CdBi4Te7 (P-3m1, trigonal) by r2SCAN+D4 => calculated density 7.48 g/cm³, energy above the convex hull of competing phases 14 meV/atom
AlGa6P5As2 (R3m, rhombohedral) by r²SCAN => calculated density 4.242 g/cm³, mean nearest-neighbor separation 2.372 Å, a-axis length 3.900 Å, lattice parameter c 66.89 Å, ⟨dNN⟩ (Ga site, 4-fold coordination) 2.386 Å
V3Li2O5 (P41, tetragonal) by r2SCAN+U => calculated density 4.54 g/cm³, energy above the convex hull of competing phases 7 meV/atom
amorphous Si-Al-B-O (cation ratio Si:Al:B = 52:24:24) by r2SCAN+rVV10 (remark: a learned potential made the glass) => mass density (ρ) 2.222 g/cm³, E 56.461 GPa, mean number of nearest neighbours around a cation 3.800, avg. bond length 1.609 Å, formation energy E_f -2.891 eV per atom
amorphous Bi63W37 oxide by r2SCAN+rVV10 (remark: a learned potential made the glass) => mass density (ρ) 7.712 g/cm³, E 43.273 GPa, mean number of nearest neighbours around a cation 5.438, avg. bond length 2.149 Å, formation energy E_f -1.826 eV per atom
CrGaSbO6 (P42nm, tetragonal) by r2SCAN+U => calculated density 6.07 g/cm³, energy above the convex hull of competing phases 27 meV/atom
V2TiO7 (Pa-3, cubic) by r²SCAN => calculated density 2.76 g/cm³, energy above the convex hull of competing phases -18 meV/atom, cohesive energy Ec 6.14 eV per atom
TaAlO4 (I41/a, tetragonal) by GGA-PBEsol => calculated density 7.88 g/cm³, energy above the convex hull of competing phases 42 meV/atom [observed: TaAlO4 (alumotantite, Pbcn): density = 7.47 g/cm³]
Au3PO6 (Cmmm, orthorhombic) by r²SCAN => calculated density 9.203 g/cm³, mean nearest-neighbor separation 1.968 Å, a-axis length 8.119 Å, b-axis lattice constant 11.28 Å, lattice parameter c 2.829 Å, ⟨dNN⟩ (P site, 8-fold coordination) 2.311 Å
amorphous ITO (Sn:In = 68:32) by r2SCAN+rVV10 (remark: a learned potential made the glass) => mass density (ρ) 6.711 g/cm³, E 117.612 GPa, mean number of nearest neighbours around a cation 5.854, avg. bond length 2.100 Å, formation energy E_f -1.764 eV per atom
Cd9O2S7 (P-4m2) by r²SCAN => calculated density 5.11 g/cm³, energy above the convex hull of competing phases 35 meV/atom, cohesive energy Ec 2.87 eV per atom
CaMn3Al9 (C2/m) by r²SCAN => calculated density 3.57 g/cm³, energy above the convex hull of competing phases 3 meV/atom, cohesive energy Ec 3.66 eV per atom, DOS at the Fermi level 0.39 per eV per atom
AuS (I41/a, tetragonal) by r2SCAN+rVV10 => calculated density 9.53 g/cm³, energy above the convex hull of competing phases 48 meV/atom, cohesive energy Ec 3.49 eV per atom
In2PdLu6 (P-62m, hexagonal) by r²SCAN => calculated density 9.847 g/cm³, mean nearest-neighbor separation 3.050 Å, a-axis length 8.529 Å, lattice parameter c 3.710 Å, average first-shell bond length around the Lu site 3.353 Å
CrZnF5 (C2/c, monoclinic) by r2SCAN+U => calculated density 4.15 g/cm³, energy above the convex hull of competing phases 48 meV/atom
Sr2Si5N8 (Cc) by r²SCAN => calculated density 3.80 g/cm³, energy above the convex hull of competing phases 10 meV/atom, cohesive energy Ec 5.73 eV per atom
Zr3Ca2O8 (C2/m, monoclinic) by r²SCAN => calculated density 4.30 g/cm³, energy above the convex hull of competing phases 59 meV/atom, cohesive energy Ec 6.95 eV per atom
Fe5Ge6Te6 (P-3m1, trigonal) by r²SCAN => calculated density 6.32 g/cm³, energy above the convex hull of competing phases 64 meV/atom, cohesive energy Ec 3.57 eV per atom, DOS at the Fermi level 0.29 per eV per atom
Cs2CdSe2 (Ibam) by r2SCAN+rVV10 => calculated density 4.70 g/cm³, energy above the convex hull of competing phases -39 meV/atom, cohesive energy Ec 2.88 eV per atom
orthorhombic perovskite ScYO3 by r²SCAN => calculated density 4.93 g/cm³, energy above the convex hull of competing phases 15 meV/atom, cohesive energy Ec 7.19 eV per atom [observed: density = 4.931 g/cm³ (perovskite, from unit-cell volume)]
AlInO3 (P21/c, monoclinic) by r2SCAN+rVV10 => calculated density 6.01 g/cm³, cohesive energy Ec 5.52 eV per atom
amorphous gallium-antimony-tellurium-selenium (11 at.% Ga, 11 at.% Sb, 21.1 at.% Te and 56.9 at.% Se) by a learned potential => mass density (ρ) 5.006 g/cm³, atomic number density ρ0 32.453 atoms/nm³
MoW2Nb (Immm, orthorhombic) by r²SCAN => calculated density 14.20 g/cm³, energy above the convex hull of competing phases 9 meV/atom, cohesive energy Ec 7.08 eV per atom, DOS at the Fermi level 0.40 per eV per atom
amorphous arsenic-selenium-sulfur (27 at.% As, 43 at.% Se and 30 at.% S) by r2SCAN+rVV10 (remark: a learned potential made the glass) => mass density (ρ) 3.754 g/cm³, E 13.514 GPa, mean coordination number 2.263, avg. bond length 2.331 Å, formation energy E_f 0.004 eV per atom
Ag8Ba3 (Immm, orthorhombic) by r²SCAN => calculated density 6.94 g/cm³
B2S3 (R3, rhombohedral) by r²SCAN => calculated density 0.74 g/cm³, energy above the convex hull of competing phases 29 meV/atom, cohesive energy Ec 4.72 eV per atom [observed: B2S3 (phase not stated): density = 1.93 g/cm³, cohesive energy = 4.4 eV per atom (heats of formation)]
amorphous iron-tantalum-boron-carbon (67 at.% Fe, 5 at.% Ta, 22 at.% B and 6 at.% C) by r²SCAN (remark: a learned potential made the glass) => mass density (ρ) 8.002 g/cm³, formation energy E_f 0.024 eV per atom
Ni3Ru3IrMo (P-4m2, tetragonal) by GGA-PBEsol => calculated density 12.63 g/cm³, mean nearest-neighbor separation 2.593 Å, a-axis length 3.669 Å, lattice parameter c 7.496 Å, ⟨dNN⟩ (Ru site, 12-fold coordination) 2.617 Å
BaMn2Sn2 (I4/mmm) by r²SCAN => calculated density 6.04 g/cm³, energy above the convex hull of competing phases -19 meV/atom, cohesive energy Ec 3.42 eV per atom, DOS at the Fermi level 0.14 per eV per atom
HfZr5C3O2 (Cm) by r²SCAN => calculated density 7.753 g/cm³, mean nearest-neighbor separation 2.261 Å, a-axis length 5.709 Å, b-axis lattice constant 9.857 Å, lattice parameter c 5.682 Å, β angle of the conventional unit cell 109.7 deg
Ti4Cu3Li2Na3O12 (C2/m, monoclinic) by r2SCAN+U => calculated density 4.21 g/cm³, energy above the convex hull of competing phases 2 meV/atom
SnMn3Ge2 (P6/mmm, hexagonal) by r²SCAN => calculated density 6.94 g/cm³